Calculated properties

| compound | symmetry | theory | hole self-trapping energy [eV] | depth of the self-trapped hole's level [eV] |
|---|---|---|---|---|
| Mg2AlO2(BO3) | Pbam | r2SCAN | 0.94 | 2.55 |
| scheelite YLiF4 | - | r2SCAN | 1.79 | 4.25 |
| tetragonal TaAlO4 | I41md | r2SCAN | 0.43 | 1.91 |
| tetragonal Cu2SrO2 | I41/amd | r2SCAN | 0.08 | 0.46 |
| trigonal AuCsF6 | P3m1 | r2SCAN | 0.75 | 1.88 |
| orthorhombic CdLi2Cl4 | Cmmm | r2SCAN | 0.71 | 2.55 |
| monoclinic BaSrC2O6 | P21/m | r2SCAN | 0.86 | 2.04 |